First-principles data

BiCsI6Pb [P312, #149] | r2SCAN (remark: doubtful) | hole mass (harmonic mean over directions) 8.342 m_e
ClF2Na3 [P-3m1, #164] | r2SCAN+rVV10 (remark: doubtful) | hole mass (harmonic mean over directions) 1.148 m_e
CdGa2SnAs4 [I-42m] | TASK | hole mass (harmonic mean over directions) 0.108 m_e
KRbS [P42/mmc, #131] | r2SCAN | hole mass (harmonic mean over directions) 2.676 m_e
Ba2Cl2S [P-3m1, #164] | TASK (remark: doubtful) | hole mass (harmonic mean over directions) 4.866 m_e
HfN2Zn [R-3m, #166] | r2SCAN | hole mass (harmonic mean over directions) 0.597 m_e
SiO2 [P21] | MS0 (remark: doubtful) | hole mass (harmonic mean over directions) 2.657 m_e
Cl4Si [I-43m, #217], 1.5 GPa | r2SCAN+D4 | hole mass (harmonic mean over directions) 1.593 m_e
GeO8SiSn2 [P2/m, #10] | PBEsol | hole mass (harmonic mean over directions) 1.380 m_e
Al8AsN2P3Sb2 [C2, #5] | SCAN | hole mass (harmonic mean over directions) 0.921 m_e
Cd2Mg5O7 [R3m, #160] | PBEsol | hole mass (harmonic mean over directions) 0.904 m_e
F3P [Ama2, #40], 8 GPa | rev-vdW-DF2 (remark: doubtful) | hole mass (harmonic mean over directions) 5.629 m_e
BrCd2Cl3O4Pb4 [P1, #1] | r2SCAN+rVV10+SOC | hole mass (harmonic mean over directions) 1.250 m_e
CO2 [P42/mnm], at 1 GPa | LDA (remark: doubtful) | hole mass (harmonic mean over directions) 2.563 m_e
Mg3ZnSe4 [P-43m] | GLLB-SC | hole mass (harmonic mean over directions) 0.530 m_e
Ga2SSi [I-42d, #122] | vdW-DF2 | hole mass (harmonic mean over directions) 0.147 m_e | shear modulus (Hill average) 30.29 GPa | Young's modulus (Hill average) 75.01 GPa | elastic constant C11 75.20 GPa | elastic constant C12 35.79 GPa | elastic constant C13 31.78 GPa
Ba2MgS2I2 [I4/mmm] | BLYP+D3(BJ) | hole mass (harmonic mean over directions) 0.871 m_e | shear modulus (Hill average) 20.50 GPa | Young's modulus (Hill average) 51.96 GPa | elastic constant C11 73.59 GPa | elastic constant C12 29.69 GPa
Mg2SSe4Zn3 [R3m, #160] | r2SCAN | hole mass (harmonic mean over directions) 0.436 m_e
Br14C22 [C2/m, #12] | rVV10 (remark: doubtful) | hole mass (harmonic mean over directions) 2.973 m_e
Ag2Bi2CsRb3 [Pm, #6] | PBEsol (remark: doubtful) | hole mass (harmonic mean over directions) 2.306 m_e
C2H8CdI2N4Se2 [P21/c] | SG4 | hole mass (harmonic mean over directions) 2.384 m_e
CaMgSbI [R-3m] | PBEsol+D3 | hole mass (harmonic mean over directions) 0.413 m_e
CdO4Sc2 [Fd-3m, #227], 4 GPa | HSE06 (remark: doubtful) | hole mass (harmonic mean over directions) 0.931 m_e
CdClI [C2/m] | PBEsol+D3(BJ) (remark: doubtful) | hole mass (harmonic mean over directions) 0.703 m_e